First-principles data

With DD-RSH-CAM, we obtain for carbon substituting for oxygen in monoclinic K6Si2O7 (space group P21/c) (site at 0 0 0, multiplicity 2, Wyckoff letter a) an E(+2/+1) - E_VBM of 2.35 eV, an E_CBM - E(+2/+1) of 5.59 eV, an E(+1/0) - E_VBM of 3.53 eV, a donor ionization energy (+1/0) of 4.41 eV, an acceptor ionization energy (0/-1) of 5.71 eV and an E_CBM - E(0/-1) of 2.22 eV. With HSE06 hybrid DFT, we obtain for the nitrogen interstitial in a-O60Y40 (mean of the individual site values) (remark: this method failed its lab check; a learned potential made the glass) an E(+1/0) - E_VBM of 1.97 eV, a donor ionization energy (+1/0) of 3.18 eV, an acceptor ionization energy (0/-1) of 2.40 eV, an E_CBM - E(0/-1) of 2.75 eV, an E(-1/-2) - E_VBM of 3.48 eV and an E_CBM - E(-1/-2) of 1.67 eV. With r2SCAN with HSE06 band edges, we obtain for a lanthanum-on-scandium antisite in monoclinic AlScLa2O6 (space group P21/c) (remark: further charges may be stable) an E(+1/0) - E_VBM of 0.80 eV and a donor ionization energy (+1/0) of 5.11 eV. With HSE06 hybrid DFT, we obtain for thallium substituting for zirconium in a-O66.67Zr33.33 (mean of the individual site values) (remark: this method failed its lab check; a learned potential made the glass) an E(-1/-3) - E_VBM of 3.25 eV and an E_CBM - E(-1/-3) of 1.96 eV. Calculations on the lithium interstitial in antifluorite PtK2Cl6 with r2SCAN+rVV10 with HSE06 band edges (remark: further charges may be stable) yield an E(+1/0) - E_VBM of 2.14 eV and a donor ionization energy (+1/0) of 0.92 eV. With HSE06 hybrid DFT, we obtain for lanthanum substituting for mercury in tetragonal Cd2HgMgSe4 (space group I-42m) an E(+1/0) - E_VBM of 1.59 eV and a donor ionization energy (+1/0) of 0.01 eV. With r2SCAN with HSE06 band edges, we obtain for a molybdenum-on-yttrium antisite in orthorhombic Mo3Y2O12 (space group Pba2) (Wyck. 4c, x/a = 0.19, y/b = 0.5, z/c = 0.47) an E(+3/+2) - E_VBM of 1.25 eV, an E_CBM - E(+3/+2) of 3.79 eV, an E(+2/+1) - E_VBM of 2.00 eV, an E_CBM - E(+2/+1) of 3.03 eV, an E(+1/0) - E_VBM of 3.31 eV and a donor ionization energy (+1/0) of 1.72 eV. With r2SCAN with HSE06 band edges, we obtain for the hydrogen interstitial in monoclinic Ag2CO3 (remark: further charges may be stable) an E(+1/-1) - E_VBM of 1.55 eV and an E_CBM - E(+1/-1) of 0.33 eV. With DD-RSH-CAM, we obtain for aluminum substituting for hafnium in hexagonal HfS2 (space group P63/mmc) an E(+1/-1) - E_VBM of 0.61 eV and an E_CBM - E(+1/-1) of 1.61 eV. With DD-RSH-CAM, we obtain for K on Ba's site in BaZn2(PO4)2 (space group P21/c) (remark: further charges may be stable) an acceptor ionization energy (0/-1) of 2.55 eV and an E_CBM - E(0/-1) of 6.35 eV. With r2SCAN with HSE06 band edges, we obtain for the hydrogen interstitial in monoclinic AuCuSe4 (space group P21/m) an E(+1/0) - E_VBM of 0.47 eV and a donor ionization energy (+1/0) of 0.02 eV. Calculations on a native cobalt interstitial in orthorhombic CoYO3 with HSE06 hybrid DFT yield an E(+2/+1) - E_VBM of 1.75 eV and an E_CBM - E(+2/+1) of 1.42 eV.